First-principles data

LDA gives NaYAsBr in R3m, rhombohedral a unit cell volume (hexagonal axes) of 303.5 Å³ and a number of formula units Z of 3.
PBEsol predicts that BaPb3SeS3 in I4/mmm has a volume of the conventional unit cell (Z = 4) of 895.6 Å³ and a volume per atom of 27.99 Å³.
r²SCAN predicts that VTlH in Pmm2, orthorhombic has a cell volume of 1104 Å³ and a number of formula units Z of 24.
PET-OMat-S (machine-learned potential) gives ZnInGaSnN<sub>4</sub> in Pm, monoclinic a cell volume (Z = 1) of 111.5 Å³.
HSE06+D3 gives WTeSe in P-3m1, trigonal a unit cell volume (Z = 2) of 125.5 Å³.
PBEsol gives ordered Si<sub>0.5</sub>Sn<sub>0.5</sub> in P3m1, trigonal a unit cell volume (6 atoms) of 167.7 Å³.
PET-OMat-S (machine-learned potential) predicts that ordered NiSi<sub>0.25</sub>Ge<sub>0.75</sub> in Pmn2<sub>1</sub>, orthorhombic has a cell volume of 212.3 Å³ and a number of atoms in the cell of 16.
PBE gives AgSbSe2 in P4/mmm a volume of the conventional unit cell (Z = 1) of 96.08 Å³ and a volume per atom of 24.02 Å³.
r2SCAN+U predicts that inverse spinel nickel(II) aluminate in Imma, orthorhombic has a cell volume (Z = 4) of 264.6 Å³.
optB88-vdW predicts that CaSi2 in I4/mmm has a cell volume (Z = 2) of 144.5 Å³.
PBEsol predicts that LuCdGe in P6<sub>3</sub>mc, hexagonal has a cell volume V of 122.5 Å³ and a number of formula units Z of 2.
WC predicts that CdHgSe<sub>2</sub> in R3m, rhombohedral has a unit-cell volume (hexagonal axes) of 701.7 Å³ and a number of formula units Z of 6.
HSE06 gives Na<sub>2</sub>CdGeS<sub>4</sub> in I-4, tetragonal a volume of the conventional unit cell of 403.7 Å³, a number of formula units Z of 2 and a volume per atom of 25.23 Å³.
PET-OMat-S (machine-learned potential) predicts that Ca2Zn2AsPH2 in Cm has a unit cell volume of 561.7 Å³ and a number of formula units Z of 4.
PET-MAD-S 1.6 (machine-learned potential) predicts that NbWO<sub>4</sub> in Cmmm, orthorhombic has a unit cell volume (Z = 2) of 136.3 Å³.
r²SCAN predicts that NbVW<sub>6</sub> in Cmmm, orthorhombic has a conventional cell volume (16 atoms) of 252.5 Å³.
r²SCAN gives LiSr<sub>2</sub>Zn<sub>2</sub>Ga in P-6m2, hexagonal a volume of the conventional unit cell (Z = 1) of 156.2 Å³.
PBE predicts that Sc<sub>5</sub>Ga<sub>2</sub>N<sub>7</sub> in R-3m, rhombohedral has a conventional cell volume (hexagonal axes, 42 atoms) of 463.1 Å³.
r²SCAN predicts that MgBeGa in Pnma, orthorhombic has a cell volume (12 atoms) of 178.6 Å³.
r2SCAN+rVV10 gives ordered Mg<sub>0.8</sub>Cd<sub>0.2</sub>Te in I-4, tetragonal a unit cell volume (20 atoms) of 672.2 Å³ and a volume per atom of 33.61 Å³.
PBEsol predicts that CsLiCdSe<sub>2</sub> in P2/m, monoclinic (remark: doubtful: it relaxed to a cell whose proportions differ from the given one's by over 8%) has a cell volume of 277.3 Å³, a number of atoms in the cell of 10 and a volume per atom of 27.73 Å³.
r²SCAN predicts that ZrCuGe in Pnma, orthorhombic has a volume of the conventional unit cell of 193.3 Å³ and a number of formula units Z of 4.
mBEEF predicts that CdLaAg2 in R-3m has a volume of the unit cell (hexagonal axes) of 287.1 Å³ and a number of atoms in the cell of 12.
HSE06 predicts that AgIO3 in Pca21 has a cell volume V (Z = 8) of 653.2 Å³ and a volume per atom of 16.33 Å³.